| formula | space group | theory | r2SCAN gap with the coupling [eV] |
|---|---|---|---|
| K3RuH7 | Fmm2 | r2SCAN+SOC | 3.01 |
| Cs$_{2}$Ca(TeO$_{3}$)$_{2}$ | R-3m | r2SCAN+SOC | 4.13 |
| Cd2At3Br | Pmm2 | r2SCAN+SOC | 0.88 |
| NaClF2 | R-3m | r2SCAN+SOC | 2.75 |
| KIF$_{2}$ | R-3m | r2SCAN+SOC | 1.85 |
| Ag$_{2}$Hg$_{2}$Te$_{3}$O$_{12}$ | P2$_{1}$/c | r2SCAN+SOC | 0.50 |
| LiSbO3 | Pnna | r2SCAN+SOC | 3.19 |
| Cs2AlBS4 | Fddd | r2SCAN+SOC | 3.60 |
| Li$_{10}$Se$_{4}$S | R-3m | r2SCAN+SOC | 3.34 |
| Li$_{2}$Tl$_{2}$ThS$_{4}$ | C2/m | r2SCAN+SOC | 2.15 |
| MoSeI | F-43m | r2SCAN+SOC | 1.06 |
| Cu4GeP8 | I41/a | r2SCAN+SOC | 1.36 |
| CaHfGeO5 | C2/c | r2SCAN+SOC | 4.51 |
| C$_{16}$H$_{16}$BrF$_{3}$O$_{2}$ | P2$_{1}$ | r2SCAN+SOC | 3.32 |